## Sn (space group P6/mmm)
r2SCAN meta-GGA results
ħω_p: 10.31 eV
Fermi velocity v$_{F}$ (rms): 15.5 ×10⁵ m/s
electrical resistivity times electron MFP: 7.33 ×10⁻¹⁶ Ω m²
plasma frequency along the direction where it is lowest: 10.06 eV
max. plasma freq.: 10.44 eV
ρ$_{0λ}$ along the best axis: 7.24 ×10⁻¹⁶ Ω m²

## Ca$_{9}$In$_{4}$ (space group I4/m)
r2SCAN meta-GGA results
ħω_p: 1.88 eV
Fermi velocity v$_{F}$ (rms): 2.36 ×10⁵ m/s
electrical resistivity times electron MFP: 35.9 ×10⁻¹⁶ Ω m²
plasma frequency along the direction where it is lowest: 1.65 eV
max. plasma freq.: 1.99 eV
ρ$_{0λ}$ along the best axis: 32.7 ×10⁻¹⁶ Ω m²

## Ni$_{2}$SnY (space group Fm$\bar{3}$m)
r2SCAN meta-GGA results
ħω_p: 3.99 eV
Fermi velocity v$_{F}$ (rms): 3.78 ×10⁵ m/s
electrical resistivity times electron MFP: 12.2 ×10⁻¹⁶ Ω m²

## BiSb$_{5}$Y$_{6}$ (space group C2/m)
r2SCAN+rVV10 results
ħω_p: 2.19 eV
Fermi velocity v$_{F}$ (rms): 6.98 ×10⁵ m/s
electrical resistivity times electron MFP: 72.7 ×10⁻¹⁶ Ω m²
plasma frequency along the direction where it is lowest: 2.18 eV
max. plasma freq.: 2.21 eV
ρ$_{0λ}$ along the best axis: 71.4 ×10⁻¹⁶ Ω m²

## Al$_{3}$RuY$_{3}$ (space group C2/m)
r2SCAN meta-GGA results
ħω_p: 2.69 eV
Fermi velocity v$_{F}$ (rms): 3.13 ×10⁵ m/s
electrical resistivity times electron MFP: 24.3 ×10⁻¹⁶ Ω m²
plasma frequency along the direction where it is lowest: 1.62 eV
max. plasma freq.: 3.94 eV
ρ$_{0λ}$ along the best axis: 12.4 ×10⁻¹⁶ Ω m²

## Ag$_{2}$Mg$_{2}$Pd$_{3}$ (space group R$\bar{3}$m)
r2SCAN meta-GGA results
ħω_p: 5.58 eV
Fermi velocity v$_{F}$ (rms): 8.58 ×10⁵ m/s
electrical resistivity times electron MFP: 14.8 ×10⁻¹⁶ Ω m²
plasma frequency along the direction where it is lowest: 5.41 eV
max. plasma freq.: 5.90 eV
ρ$_{0λ}$ along the best axis: 13.8 ×10⁻¹⁶ Ω m²

## ZrNi12 (space group I4/mmm)
r2SCAN meta-GGA results
ħω_p: 3.77 eV
Fermi velocity v$_{F}$ (rms): 2.29 ×10⁵ m/s
electrical resistivity times electron MFP: 10.2 ×10⁻¹⁶ Ω m²
plasma frequency along the direction where it is lowest: 3.56 eV
max. plasma freq.: 4.15 eV
ρ$_{0λ}$ along the best axis: 8.34 ×10⁻¹⁶ Ω m²

## Au$_{4}$Ba$_{2}$Ge$_{3}$In (space group P$\bar{4}$m2)
r2SCAN meta-GGA results
ħω_p: 4.51 eV
Fermi velocity v$_{F}$ (rms): 6.51 ×10⁵ m/s
electrical resistivity times electron MFP: 16.2 ×10⁻¹⁶ Ω m²
plasma frequency along the direction where it is lowest: 3.54 eV
max. plasma freq.: 4.92 eV
ρ$_{0λ}$ along the best axis: 13.8 ×10⁻¹⁶ Ω m²

## SbSe$_{4}$Sn$_{5}$ (space group I4/m)
r2SCAN+rVV10 results
ħω_p: 3.19 eV
Fermi velocity v$_{F}$ (rms): 5.69 ×10⁵ m/s
electrical resistivity times electron MFP: 30.7 ×10⁻¹⁶ Ω m²
plasma frequency along the direction where it is lowest: 2.94 eV
max. plasma freq.: 3.63 eV
ρ$_{0λ}$ along the best axis: 26.6 ×10⁻¹⁶ Ω m²

## La$_{2}$NiP (space group Cmcm)
r2SCAN+rVV10 results
ħω_p: 2.68 eV
Fermi velocity v$_{F}$ (rms): 3.56 ×10⁵ m/s
electrical resistivity times electron MFP: 26.0 ×10⁻¹⁶ Ω m²
plasma frequency along the direction where it is lowest: 0.96 eV
max. plasma freq.: 3.61 eV
ρ$_{0λ}$ along the best axis: 14.7 ×10⁻¹⁶ Ω m²

## In$_{5}$Zr (space group Cm)
r2SCAN meta-GGA results
ħω_p: 5.00 eV
Fermi velocity v$_{F}$ (rms): 7.04 ×10⁵ m/s
electrical resistivity times electron MFP: 15.2 ×10⁻¹⁶ Ω m²
plasma frequency along the direction where it is lowest: 4.42 eV
max. plasma freq.: 5.61 eV
ρ$_{0λ}$ along the best axis: 13.5 ×10⁻¹⁶ Ω m²

## Ga$_{2}$InZr$_{2}$ (space group P4/mbm)
r2SCAN meta-GGA results
ħω_p: 2.71 eV
Fermi velocity v$_{F}$ (rms): 4.14 ×10⁵ m/s
electrical resistivity times electron MFP: 28.2 ×10⁻¹⁶ Ω m²
plasma frequency along the direction where it is lowest: 2.23 eV
max. plasma freq.: 3.47 eV
ρ$_{0λ}$ along the best axis: 16.4 ×10⁻¹⁶ Ω m²

## Cu$_{2}$Pt$_{9}$Zn (space group P4/mmm)
r2SCAN meta-GGA results
ħω_p: 5.45 eV
Fermi velocity v$_{F}$ (rms): 4.72 ×10⁵ m/s
electrical resistivity times electron MFP: 8.72 ×10⁻¹⁶ Ω m²
plasma frequency along the direction where it is lowest: 5.19 eV
max. plasma freq.: 5.57 eV
ρ$_{0λ}$ along the best axis: 8.30 ×10⁻¹⁶ Ω m²

## L12 Pd$_{3}$Ti
r2SCAN meta-GGA results
ħω_p: 2.63 eV
Fermi velocity v$_{F}$ (rms): 3.58 ×10⁵ m/s
electrical resistivity times electron MFP: 32.0 ×10⁻¹⁶ Ω m²

## Pd$_{5}$Pt$_{5}$Ta$_{2}$ (space group C2/m)
r2SCAN meta-GGA results
ħω_p: 2.88 eV
Fermi velocity v$_{F}$ (rms): 3.22 ×10⁵ m/s
electrical resistivity times electron MFP: 21.1 ×10⁻¹⁶ Ω m²
plasma frequency along the direction where it is lowest: 2.67 eV
max. plasma freq.: 3.13 eV
ρ$_{0λ}$ along the best axis: 18.0 ×10⁻¹⁶ Ω m²

## Ba$_{6}$Cu$_{2}$Sn$_{7}$ (space group C2/m)
r2SCAN meta-GGA results
ħω_p: 2.44 eV
Fermi velocity v$_{F}$ (rms): 3.44 ×10⁵ m/s
electrical resistivity times electron MFP: 35.6 ×10⁻¹⁶ Ω m²
plasma frequency along the direction where it is lowest: 1.01 eV
max. plasma freq.: 2.93 eV
ρ$_{0λ}$ along the best axis: 23.8 ×10⁻¹⁶ Ω m²

## CaLa2YS4 (space group P2/m)
r2SCAN meta-GGA results
ħω_p: 4.21 eV
Fermi velocity v$_{F}$ (rms): 6.20 ×10⁵ m/s
electrical resistivity times electron MFP: 18.1 ×10⁻¹⁶ Ω m²
plasma frequency along the direction where it is lowest: 3.99 eV
max. plasma freq.: 4.46 eV
ρ$_{0λ}$ along the best axis: 16.7 ×10⁻¹⁶ Ω m²

## CrPt$_{2}$Se$_{6}$ (space group C2/m)
r2SCAN+rVV10 results
ħω_p: 1.96 eV
Fermi velocity v$_{F}$ (rms): 2.82 ×10⁵ m/s
electrical resistivity times electron MFP: 38.8 ×10⁻¹⁶ Ω m²
plasma frequency along the direction where it is lowest: 1.58 eV
max. plasma freq.: 2.44 eV
ρ$_{0λ}$ along the best axis: 27.5 ×10⁻¹⁶ Ω m²

## ScZr2Zn2 (space group Cmcm)
r2SCAN meta-GGA results
ħω_p: 2.46 eV
Fermi velocity v$_{F}$ (rms): 2.61 ×10⁵ m/s
electrical resistivity times electron MFP: 23.1 ×10⁻¹⁶ Ω m²
plasma frequency along the direction where it is lowest: 1.62 eV
max. plasma freq.: 3.16 eV
ρ$_{0λ}$ along the best axis: 14.7 ×10⁻¹⁶ Ω m²

## Ba$_{2}$PtZn$_{7}$ (space group P$\bar{4}$m2)
r2SCAN meta-GGA results
ħω_p: 4.35 eV
Fermi velocity v$_{F}$ (rms): 5.16 ×10⁵ m/s
electrical resistivity times electron MFP: 14.7 ×10⁻¹⁶ Ω m²
plasma frequency along the direction where it is lowest: 3.33 eV
max. plasma freq.: 4.77 eV
ρ$_{0λ}$ along the best axis: 12.3 ×10⁻¹⁶ Ω m²

## FeGa$_{3}$Hf$_{4}$ (space group Pmm2)
r2SCAN meta-GGA results
ħω_p: 2.55 eV
Fermi velocity v$_{F}$ (rms): 2.67 ×10⁵ m/s
electrical resistivity times electron MFP: 22.7 ×10⁻¹⁶ Ω m²
plasma frequency along the direction where it is lowest: 1.54 eV
max. plasma freq.: 3.30 eV
ρ$_{0λ}$ along the best axis: 14.5 ×10⁻¹⁶ Ω m²

## B2 LiMg (space group Pm-3m)
r2SCAN meta-GGA results
ħω_p: 7.27 eV
Fermi velocity v$_{F}$ (rms): 10.3 ×10⁵ m/s
electrical resistivity times electron MFP: 9.84 ×10⁻¹⁶ Ω m²

## Al$_{3}$Ga$_{3}$Sc$_{2}$ (space group Pmmm)
r2SCAN meta-GGA results
ħω_p: 5.82 eV
Fermi velocity v$_{F}$ (rms): 8.41 ×10⁵ m/s
electrical resistivity times electron MFP: 13.4 ×10⁻¹⁶ Ω m²
plasma frequency along the direction where it is lowest: 5.68 eV
max. plasma freq.: 5.92 eV
ρ$_{0λ}$ along the best axis: 13.2 ×10⁻¹⁶ Ω m²

## spinel Co$_{2}$NiS$_{4}$
r2SCAN meta-GGA results
ħω_p: 2.75 eV
Fermi velocity v$_{F}$ (rms): 3.12 ×10⁵ m/s
electrical resistivity times electron MFP: 22.2 ×10⁻¹⁶ Ω m²